Simulation summary

trigonal ZnCdMgO3 [P3m1] by CHGNet 0.3.0 (machine-learned potential) → cell volume (Z = 1) 66.70 Å³
hexagonal Zn2AuAgZr2 [P-6m2] by hybrid DFT (HSE06) → unit-cell volume 107.0 Å³, number of atoms in the cell 6
cubic SnWO4 by hybrid DFT (HSE06) → cell volume V 435.8 Å³, number of formula units Z 4
In3Al4P7 [R3m] by GFN1-xTB (tight binding) → volume of the unit cell (hexagonal axes, Z = 3) 986.8 Å³, volume per atom 23.50 Å³
cubic VCa2O4 [Fd-3m] by PET-OMat-S (machine-learned potential) → volume of the conventional unit cell 769.7 Å³, number of atoms in the cell 56
monoclinic Bi2O6S [C2/c] by hybrid DFT (HSE06) → volume of the unit cell (Z = 4) 478.1 Å³, volume per atom 13.28 Å³
orthorhombic ZrSi [Cmmm] by DFT-PBE → conventional cell volume 72.97 Å³, number of atoms in the cell 4
triclinic Cu2AgAlNi12 [P-1] by EAM (force field) → conventional cell volume (16 atoms) 187.9 Å³, volume per atom 11.74 Å³
tetragonal Al3Ti2 [P4/m] by DFT (r2SCAN) → conventional cell volume 158.9 Å³, number of atoms in the cell 10
ScRhGaAl4 [P4/mmm] by DFT (r2SCAN) → cell volume V 117.3 Å³, number of atoms in the cell 7, volume per atom 16.75 Å³
orthorhombic FeRbS2 [Immm] by r2SCAN+rVV10 → cell volume 414.6 Å³, number of formula units Z 4, volume per atom 25.91 Å³
monoclinic SeOF2 [P21/m] by PET-OMat-S+D3(BJ) (machine-learned potential) → unit cell volume (Z = 2) 137.8 Å³, volume per atom 17.22 Å³
Na3Cu26 [P4/mmm] by DFT (r2SCAN) → unit-cell volume 409.5 Å³, number of formula units Z 1, volume per atom 14.12 Å³
orthorhombic PaSr2F11 [Ibam] by DFT (r2SCAN) → unit cell volume 1068 Å³, number of formula units Z 4
Ag3Al5 [Pmmm] by DFT (r2SCAN) → unit cell volume (Z = 1) 132.2 Å³
Mg45Cd3N32 [R3] by r2SCANh → conventional cell volume (hexagonal axes) 2969 Å³, number of formula units Z 3, volume per atom 12.37 Å³
orthorhombic LaKAs [Imm2] by PET-MAD-S 1.6 (machine-learned potential) → unit cell volume (Z = 4) 369.6 Å³
NiH3 [Pm-3m] by DFT-PBEsol → cell volume V (Z = 1) 18.30 Å³, volume per atom 4.576 Å³
orthorhombic NbLaO4 [Cmc21] by MACE-MPA-0+D3(BJ) (machine-learned potential) → volume of the conventional unit cell (24 atoms) 332.9 Å³
Ag2SnTe3 [Imm2] by DFT (r2SCAN) → unit cell volume (12 atoms) 403.3 Å³
tetragonal Bi2IrCoZr2 [I-42d] by r2SCAN+rVV10 → volume of the conventional unit cell (24 atoms) 500.6 Å³, volume per atom 20.86 Å³
tetragonal V24Si24SbAs22Te [P4mm] by DFT (r2SCAN) → unit cell volume 1040 Å³, number of atoms in the cell 72
TiMnB3 [Cmcm] by DFT (r2SCAN) → volume of the conventional unit cell (Z = 4) 170.2 Å³
orthorhombic PdCu2BaO4 [Ama2] by DFT-PBEsol → unit cell volume 400.1 Å³, number of formula units Z 4
orthorhombic AlGa3 [Pmn21] by DFT (r2SCAN) → unit cell volume (8 atoms) 154.2 Å³, volume per atom 19.28 Å³
SiSn [Imm2] by GFN1-xTB (tight binding) → unit-cell volume 325.3 Å³, number of atoms in the cell 12
SrAl3B [P4/mmm] by DFT (r2SCAN) → volume of the conventional unit cell 180.6 Å³, number of formula units Z 2
orthorhombic P2O5 [Fdd2] by MACE-MPA-0 (machine-learned potential) → unit cell volume (56 atoms) 770.8 Å³
tetragonal Al2CaSe4 [P4/nbm] by r2SCAN+rVV10 → unit cell volume (14 atoms) 347.5 Å³
monoclinic SiGe3 [Cc] by GFN1-xTB (tight binding) → cell volume V 350.4 Å³, number of formula units Z 4
orthorhombic HgCd3STe3 [Imm2] by Stillinger-Weber (force field) → unit-cell volume (32 atoms) 1007 Å³
orthorhombic PdNi2Rb2S4 [Fmmm] by DFT (r2SCAN) → unit cell volume 833.4 Å³, number of atoms in the cell 36